First-principles data

NiTi2O5 (Cmcm), (110) surface by r²SCAN → surface ionization energy 6.17 eV
IrPdZnGa (P4mm, #99) by r²SCAN → electrons per atom (filled shells, Ga 4s) 1.1, band centre from the Fermi level (filled shells, Ga 4s) -8.30 eV, electrons per atom (filled shells, Ga 4p) 2.3, band centre from the Fermi level (filled shells, Ga 4p) -4.94 eV
AgZnAsO₄ (I-4, #82), Si incorporated on the As sublattice by r2SCAN with HSE06 band edges (remark: further charges may be stable) → transition level above valence band (0/-1) 1.43 eV, transition level below conduction band (0/-1) 1.37 eV
NbTaAl (Imma, #74) by HSE → lowest optical phonon at the zone centre (negative if imaginary) 53.87 cm⁻¹
Ta₆NbPt (Amm2, #38) by r²SCAN → nearest neighbours (Ta–Nb) 2.80 Å, nearest neighbours (Ta–Ta) 2.80 Å, nearest neighbours (Ta–Pt) 2.81 Å
BaPtCl6 (C2/c), O on Cl's site, site 8f at 0.2 0.49 0.5 by r2SCAN+rVV10 with HSE06 band edges → unpaired electrons (charge +1) 0.00, unpaired electrons (charge 0) 1, unpaired electrons (charge -1) 0.00
MgCrO₄ (Cmcm, #63), Mg vacancy, in equilibrium with the phases into which the crystal would decompose by r2SCAN with HSE06 band edges (remark: further charges may be stable) → formation energy with Fermi level at valence band top (charge +2) 4.14 eV, formation energy with Fermi level at valence band top (charge +1) 4.50 eV, formation energy with Fermi level at valence band top (charge -1) 6.36 eV, formation energy with Fermi level at valence band top (charge -2) 7.93 eV
La₃ZrIn₁₂ (P4/mmm, #123) by r²SCAN → mean Bader basin volume (La) 23.5 Å³, mean Bader basin volume (Zr) 18.9 Å³, mean Bader basin volume (In) 27.0 Å³
Pd₅Cu₂Au₅ (C2/m, #12) by r²SCAN → mean Bader basin volume (Pd) 15.2 Å³, mean Bader basin volume (Cu) 11.2 Å³, mean Bader basin volume (Au) 17.4 Å³
Ca₃In₂Ga₂ (C2/m, #12) by r²SCAN → unscreened plasma energy of free electrons 3.37 eV, least unscreened plasma energy over polarisations 1.75 eV, lowest plasmon 11.46 eV, plasmonic quality −ε1/ε2 at 633 nm 0.13, sunlight absorbed by an opaque piece 44 %, daylight through a 10 nm film 27 %
Na₂LaBiSeS₃ (Pm, #6) by GGA-PBEsol → mean electronic relative permittivity 6.926, long-wavelength refractive index (mean over directions) 2.632
Ca₂B₆O₁₁ (P2₁/c, #14), Si incorporated on the B sublattice, site 4e at 0.01 0.25 0.99 by HSE → transition level above valence band (+1/-1) 5.18 eV, transition level below conduction band (+1/-1) 2.34 eV
CaCu₆O₈ (Fm-3m, #225) by r²SCAN → reflectance (450 nm) 28 %, reflectance (550 nm) 19 %, reflectance (633 nm) 24 %, reflectance (650 nm) 26 %
Nb₂CN (R-3m, #166) by r²SCAN → energy of formation -0.91 eV per atom
SiTe (Cmc21), sheet, 2 layers by rVV10 → surface electron affinity 4.31 eV
BaRh₂Si₉ (C2/c, #15), free carriers (electrons) by r2SCAN+SOC (remark: The undoped crystal's own electrons and holes change the coefficient by 10 μV/K or more up to 10¹⁹ per cm³ at 300 K, up to 10²⁰ at 600 K and up to 10²⁰ at 900 K, and the second set's often at heavier doping and lower temperature too. Those values, of which some even have their sign reversed, hang on the gap, and on giving electrons and holes the same relaxation time. HSE06 gives these bands a gap of 0.33 eV) → Seebeck coefficient at 300 K (doping 1e+18 per cm³) 54 μV/K, Seebeck coefficient at 300 K (doping 1e+19 per cm³) -247 μV/K, Seebeck coefficient at 300 K (doping 1e+20 per cm³) -133 μV/K, Seebeck coefficient at 300 K (doping 1e+21 per cm³) -21 μV/K
Co₂Ir₃ (R-3m, #166) by r²SCAN → unscreened plasma energy of free electrons 6.51 eV, least unscreened plasma energy over polarisations 3.69 eV, plasmonic quality −ε1/ε2 at 633 nm 0.86, sunlight absorbed by an opaque piece 23 %, daylight through a 10 nm film 13 %, width of hyperbolic range 0.00 eV
HoPS (Pnma, #62), at 300 K by r²SCAN → median free path (heat carriers) 32 nm, median speed (heat carriers) 2.4 km/s, median lifetime (heat carriers) 13 ps
Tl2Sc2HfTe6 (C2/m) by r2SCAN+rVV10 → field gradient Vzz (Tl) -5.41 ×10²¹ V/m², field gradient's asymmetry (Tl) 0.06, field gradient Vzz (Sc) -0.82 ×10²¹ V/m², field gradient's asymmetry (Sc) 0.19, quadrupole coupling size (Sc) 4.38 MHz, highest NQR line (Sc) 0.935 MHz
BaCuAlSi₂S₇ (P3₁, #144) by DD-r2SCANH with spin-orbit coupling → excess of the least direct gap over the band gap by DD-r2SCANH 0.00 eV
Ni₆Au₂Sn₄BiSb (P1, #1) by r²SCAN → lattice constant a 6.359 Å, lattice constant b 6.665 Å, lattice constant c 6.674 Å, density 10.43 g/cm³, mean distance to the nearest neighbour 2.579 Å
Sn₃GeSi₈ (Cm, #8), -2.25% uniaxial strain along [001] by MS2 → theoretical band gap 0.00 eV
HfSe (I4₁md, #109), on the lattice of HfS by GGA-PBEsol (remark: without LO-TO splitting) → top optical phonon 285 cm⁻¹
La₄RuSi (C2/c, #15) by r²SCAN → shear modulus 19.3 GPa, Young's modulus 49.1 GPa, Poisson ratio 0.27, density 6.45 g/cm³, hydrostatic bulk modulus 34.5 GPa, universal anisotropy index 0.66